Calculated properties

According to r2SCAN with HSE06 band edges, a hydrogen interstitial in Cu₂In₂TeS₃ in C2 (optimal growth conditions for forming the defect) (remark: further charges may be stable) has a formation energy with Fermi level in mid gap of 1.33 eV.

According to DFT-r2SCAN, CaIrGa2Al2 in Pmma has an interband ε2 (3 eV) of 18 and an interband ε2 (5 eV) of 7.6.